First-principles data

Formula & Space group & Case & experiment & Theory & Result \\
\hline
Y2ZrTc & Pnma & - & - & PBEsol, quasi-harmonic to first order, at constant pressure, with the electrons' part, if any & Cp at room temperature (PBEsol) 99.2 J/(mol K) \\
monoclinic La2Hg2Cd12Zn3 & C2/m & - & - & PBEsol, quasi-harmonic to first order, at constant pressure, with the electrons' part, if any & Cp at room temperature (PBEsol) 492 J/(mol K) \\
rock-salt lithium bromide (LiBr) & Fm-3m & - & linear thermal expansion coefficient = 49 10⁻⁶/K (273 K), Grüneisen parameter = 1.94 (NaCl structure, from thermal data), heat capacity = 48.91 J/(mol K) (298 K), standard entropy = 74.1 J/(mol K) (cubic, 298 K) & PET-OMAD-S (machine-learned potential) & linear CTE α_avg (300 K) 38.47 ppm/°C; Grüneisen constant γ at room temperature 1.738; heat capacity at constant pressure (300 K) 49.98 J/(mol K); entropy at 298.15 K 72.66 J/(mol K) \\
hexagonal-diamond germanium (Ge) & - & at 3 GPa & Ge (Fd-3m) at ambient pressure: Grüneisen parameter = 0.8 (thermal Grüneisen parameter), heat capacity = 23.1 J/(mol K) (298 K); Ge (cubic, Fd-3m) at ambient pressure: linear thermal expansion coefficient = 5.7 10⁻⁶/K; Ge (diamond, Fd-3m) at ambient pressure: linear thermal expansion coefficient = 6 10⁻⁶/K (298 K), linear thermal expansion coefficient = 5.8 10⁻⁶/K & DFT (PBEsol) & frequency of the lowest Γ-point optical mode (negative values denote imaginary frequencies) 45.83 1/cm; linear CTE α_avg (300 K) 4.069 ppm/°C; linear thermal expansion coefficient perpendicular to the c axis at room temperature 3.817 ppm/°C; linear thermal expansion coefficient parallel to the c axis at room temperature 4.574 ppm/°C; Grüneisen constant γ at room temperature 0.580; heat capacity at constant pressure (300 K) 22.99 J/(mol K) \\
L12 AgPt3 & Pm-3m & - & - & DFT (PBEsol) & frequency of the lowest Γ-point optical mode (negative values denote imaginary frequencies) 125.0 1/cm; linear CTE α_avg (300 K) 9.346 ppm/°C; Grüneisen constant γ at room temperature 2.522; heat capacity at constant pressure (300 K) 100.76 J/(mol K); entropy at 298.15 K 157.28 J/(mol K) \\
Rb2LiGaF6 & Fm-3m & - & - & a learned potential, harmonic, at constant volume, on a structure that the potential relaxed and DFT didn't & MLIP harmonic CV(298 K) 218 J/(mol K) \\
Pt & Fm-3m & - & linear thermal expansion coefficient = 9 10⁻⁶/K (fcc, 293 K), Grüneisen parameter = 2.54 (fcc, 298 K, from expansion, compressibility and heat capacity), heat capacity = 26.1 J/(mol K), standard entropy = 9.95 cal/(mol K) (Ag type (fcc), 298 K) & PET-OMAD-S (machine-learned potential) & linear CTE α_avg (300 K) 9.477 ppm/°C; Grüneisen constant γ at room temperature 2.800; heat capacity at constant pressure (300 K) 24.75 J/(mol K); entropy at 298.15 K 40.34 J/(mol K) \\
Heusler LiAg2Sn & - & - & - & DFT (PBEsol) & frequency of the lowest Γ-point optical mode (negative values denote imaginary frequencies) 88.37 1/cm; linear CTE α_avg (300 K) 23.33 ppm/°C; Grüneisen constant γ at room temperature 2.322; heat capacity at constant pressure (300 K) 99.92 J/(mol K); entropy at 298.15 K 169.20 J/(mol K) \\